First-principles data

[HSE06+SOC] Sn3Se2S2 (C2/m), electrons: thermoelectric power (TEP) at 300 K with doping of 1e+18 per cubic centimetre = -420 μV K⁻¹, thermoelectric power (TEP) at 300 K with doping of 1e+19 per cubic centimetre = -226 μV K⁻¹, thermoelectric power (TEP) at 300 K with doping of 1e+20 per cubic centimetre = -69 μV K⁻¹, thermoelectric power (TEP) at 300 K with doping of 1e+21 per cubic centimetre = -40 μV K⁻¹
[r²SCAN+SOC] barium tetragermanate (P321), electrons: thermoelectric power (TEP) at 300 K with doping of 1e+18 per cubic centimetre = -371 μV K⁻¹, thermoelectric power (TEP) at 300 K with doping of 1e+19 per cubic centimetre = -184 μV K⁻¹, thermoelectric power (TEP) at 300 K with doping of 1e+20 per cubic centimetre = -52 μV K⁻¹
[r²SCAN+SOC] sodium hydrazinidoborane (P21/c), electrons: thermoelectric power (TEP) at 300 K with doping of 1e+18 per cubic centimetre = -597 μV K⁻¹, thermoelectric power (TEP) at 300 K with doping of 1e+19 per cubic centimetre = -400 μV K⁻¹, thermoelectric power (TEP) at 300 K with doping of 1e+20 per cubic centimetre = -210 μV K⁻¹, thermoelectric power (TEP) at 300 K with doping of 1e+21 per cubic centimetre = -67 μV K⁻¹
[HSE06+SOC] lead selenide (P63mc), holes: thermoelectric power (TEP) at 300 K with doping of 1e+18 per cubic centimetre = 165 μV K⁻¹, thermoelectric power (TEP) at 300 K with doping of 1e+19 per cubic centimetre = 81 μV K⁻¹, thermoelectric power (TEP) at 300 K with doping of 1e+20 per cubic centimetre = 63 μV K⁻¹
[r²SCAN+SOC] Ba2PCl (R-3m), holes (remark: The undoped crystal's own electrons and holes change the coefficient by 10 μV/K or more up to 10¹⁸ per cm³ at 900 K, and the second set's often at heavier doping and lower temperature too. Those values hang on the gap, and on giving electrons and holes the same relaxation time. r2SCAN usually makes a gap too narrow. HSE06 gives these bands a gap of 1.81 eV): thermoelectric power (TEP) at 300 K with doping of 1e+18 per cubic centimetre = 740 μV K⁻¹, thermoelectric power (TEP) at 300 K with doping of 1e+19 per cubic centimetre = 542 μV K⁻¹, thermoelectric power (TEP) at 300 K with doping of 1e+20 per cubic centimetre = 345 μV K⁻¹, thermoelectric power (TEP) at 300 K with doping of 1e+21 per cubic centimetre = 157 μV K⁻¹
[HSE06+SOC] barium ditelluride (Pnma), electrons: thermoelectric power (TEP) at 300 K with doping of 1e+18 per cubic centimetre = -519 μV K⁻¹, thermoelectric power (TEP) at 300 K with doping of 1e+19 per cubic centimetre = -322 μV K⁻¹, thermoelectric power (TEP) at 300 K with doping of 1e+20 per cubic centimetre = -132 μV K⁻¹, thermoelectric power (TEP) at 300 K with doping of 1e+21 per cubic centimetre = -27 μV K⁻¹
[r²SCAN+SOC] GaSe2 (P1), electrons (remark: The undoped crystal's own electrons and holes change the coefficient by 10 μV/K or more up to 10¹⁸ per cm³ at 900 K, and the second set's often at heavier doping and lower temperature too. Those values hang on the gap, and on giving electrons and holes the same relaxation time. r2SCAN usually makes a gap too narrow. HSE06 gives these bands a gap of 1.57 eV): thermoelectric power (TEP) at 300 K with doping of 1e+18 per cubic centimetre = -501 μV K⁻¹, thermoelectric power (TEP) at 300 K with doping of 1e+19 per cubic centimetre = -308 μV K⁻¹, thermoelectric power (TEP) at 300 K with doping of 1e+20 per cubic centimetre = -140 μV K⁻¹, thermoelectric power (TEP) at 300 K with doping of 1e+21 per cubic centimetre = -47 μV K⁻¹
[HSE06+SOC] Cu2WTe4 (I-42m), electrons: thermoelectric power (TEP) at 300 K with doping of 1e+18 per cubic centimetre = -512 μV K⁻¹, thermoelectric power (TEP) at 300 K with doping of 1e+19 per cubic centimetre = -317 μV K⁻¹, thermoelectric power (TEP) at 300 K with doping of 1e+20 per cubic centimetre = -154 μV K⁻¹, thermoelectric power (TEP) at 300 K with doping of 1e+21 per cubic centimetre = -114 μV K⁻¹
[r²SCAN+SOC] CsCl-type TiRu, holes (remark: The undoped crystal's own electrons and holes change the coefficient by 10 μV/K or more up to 10²¹ per cm³ at 300 K, up to 10²¹ at 600 K and up to 10²¹ at 900 K, and the second set's often at heavier doping and lower temperature too. Those values hang on the overlap, and on giving electrons and holes the same relaxation time. HSE06 gives these bands no gap): thermoelectric power (TEP) at 300 K with doping of 1e+18 per cubic centimetre = 3 μV K⁻¹, thermoelectric power (TEP) at 300 K with doping of 1e+19 per cubic centimetre = 3 μV K⁻¹, thermoelectric power (TEP) at 300 K with doping of 1e+20 per cubic centimetre = 3 μV K⁻¹, thermoelectric power (TEP) at 300 K with doping of 1e+21 per cubic centimetre = 3 μV K⁻¹
[HSE06+SOC] Y3Mg2Sb3O14 (R-3m), electrons: thermoelectric power (TEP) at 300 K with doping of 1e+18 per cubic centimetre = -376 μV K⁻¹, thermoelectric power (TEP) at 300 K with doping of 1e+19 per cubic centimetre = -188 μV K⁻¹, thermoelectric power (TEP) at 300 K with doping of 1e+20 per cubic centimetre = -57 μV K⁻¹
[HSE06+SOC] copper(I) dicyanamide (Cmcm), electrons: thermoelectric power (TEP) at 300 K with doping of 1e+18 per cubic centimetre = -455 μV K⁻¹, thermoelectric power (TEP) at 300 K with doping of 1e+19 per cubic centimetre = -262 μV K⁻¹, thermoelectric power (TEP) at 300 K with doping of 1e+20 per cubic centimetre = -100 μV K⁻¹, thermoelectric power (TEP) at 300 K with doping of 1e+21 per cubic centimetre = -29 μV K⁻¹
[HSE06+SOC] Ga2GeSe (I-42d), holes: thermoelectric power (TEP) at 300 K with doping of 1e+18 per cubic centimetre = 503 μV K⁻¹, thermoelectric power (TEP) at 300 K with doping of 1e+19 per cubic centimetre = 310 μV K⁻¹, thermoelectric power (TEP) at 300 K with doping of 1e+20 per cubic centimetre = 154 μV K⁻¹, thermoelectric power (TEP) at 300 K with doping of 1e+21 per cubic centimetre = 55 μV K⁻¹